Simulation summary

With r²SCAN+rVV10, we obtain for monoclinic C10H8As3O6Ta [#5] a volume of 13.2 Å³/atom.